Formula	Symmetry	Method	Result
TaLi2SbO6	R3	r2SCAN meta-GGA	calculated band-gap energy 3.85 eV
YCI	C2/m	r2SCAN+rVV10	dNN(C–C) 1.32 Å; nearest-neighbour bond length d(Y–C) 2.34 Å; nearest-neighbour bond length d(Y–I) 3.09 Å
AlU	Pmma	r2SCAN meta-GGA	energy width ΔE of the hyperbolic window 0.00 eV; mean imaginary dielectric constant ε₂ due to interband transitions at wavelengths of 800 to 2500 nm 66
PbBaSe2	R-3m	HSE12	calculated band-gap energy 2.49 eV